Calculations on a neutral O vacancy in NbSbO5 in Cc with r2SCAN with the RPA's correction yield a V_O formation energy (RPA-corrected) of 2.86 eV.